Simulation summary

According to r2SCAN+rVV10, rhombohedral NbTa3Te8 (space group R-3m) has a volume of 27.6 Å³ per atom.
At the r2SCAN+rVV10 level, trigonal PaLi2Br6 (space group P-31m) shows a DOS effective mass md* of the conduction band of 13 m_0, an effective density of states at the conduction band edge at 300 K of 1.2e+21 per cm³, a spacing of the two lowest conduction bands in the spin channel of the CBM of 0.00 eV, a spin splitting between the conduction band edges of 0.39 eV, a hole DOS mass mdh of 23 m_0 and an effective density of states in the valence band at 300 K of 2.7e+21 per cm³.
According to SCAN+rVV10, monoclinic Zr3S2Se2Te2 (space group C2/m) has a heat of formation of -1.43 eV/atom.
At the r²SCAN level, cubic ZrCa6S8 (space group Fm-3m) shows a high-frequency edge of the phonon DOS of 352 1/cm, a highest zone-center longitudinal optical phonon frequency of 352 1/cm, a phonon band centre of 204 1/cm, a Debye temperature from the mean lattice vibrational frequency of 392 K, a largest phonon band gap of 0 1/cm and a zero-point vibrational energy (ZPVE) of 38.0 meV/atom.
At the r²SCAN level, cubic InZnMgY (space group F-43m) shows an elastic stiffness C11 of 90.8 GPa, an elastic stiffness C12 of 43.7 GPa and an elastic stiffness C44 of 36.9 GPa.
According to r²SCAN, Sr2PtIn6 (space group P-3m1) has a strontium electric field gradient (Vzz) of 1.80 ×10²¹ V/m², a η of the EFG at Sr of 0.00, a magnitude of the Sr quadrupole coupling constant of 13.3 MHz, a highest Sr NQR frequency of 2.21 MHz, an indium electric field gradient (Vzz) of -7.77 ×10²¹ V/m² and a η of the EFG at In of 0.30.
At the r2SCAN+rVV10 level, the (01-15) face of rhombohedral Ga2S3 (space group R-3m) (remark: perhaps lowered by a distortion) shows a surface energy γ of 0.34 J m-2.
At the DD-RSH-CAM level, rhombohedral CuGdO2 (space group R-3m) (remark: doubtful: the k-points may have missed a band edge, or a crossing of bands) shows a computed bandgap energy of 4.60 eV.
At the r2SCAN+rVV10 level, rhombohedral Li3Rb3Sb2 (space group R-3m) shows a hole eff. mass (ab plane) of 3.5 m_0 and a c-axis hole mass mh,c of 1.6 m_0.
At the r2SCAN+U shifted to the HSE06 gap level, tetragonal AlFeMg30O32 (space group P4/mmm) shows a computed absorption onset energy minus bandgap of 3.21 eV, a direct-transition absorption onset at α = 10 × 10⁴ cm⁻¹ of 6.16 eV, an α_dir(589 nm) of 0.00 per μm and a theoretical maximum power conversion efficiency of a 0.5 μm thick solar cell from direct absorption of 0.2 %.
According to r²SCAN, monoclinic V2Nb2CN3 (space group P2/m) has a heat of formation of -1.05 eV/atom.
According to PBEsol, TiNbMnRu (space group P4mm) has a bulk modulus B of 233 GPa.
According to r2SCAN+U, orthorhombic NiLiPO4 (space group Imma) has a shear modulus G of 89 GPa and a Young modulus of 226 GPa.
At the r2SCAN+rVV10 level, monoclinic NbBaNaSe4 (space group P2_1/m) shows an energy above the hull (EAH) of 17 meV/atom, a cohesive energy of the solid of 4.41 eV/atom and a crystal density of 4.51 g/cm3.
According to r²SCAN, rhombohedral Ga2Zn3 (space group R-3m) has an imaginary part of the interband dielectric function at 0.5 eV of 196, an imaginary part of the interband dielectric function at 0.75 eV of 127, an imaginary part of the interband dielectric function at 1 eV of 79, an imaginary part of the interband dielectric function at 1.25 eV of 43, an imaginary part of the interband dielectric function at 1.5 eV of 33 and an imaginary part of the interband dielectric function at 2 eV of 20.
At the LDA level, rhombohedral ZnPdSr2 (space group R3m) shows a volume of 30.7 Å³ per atom.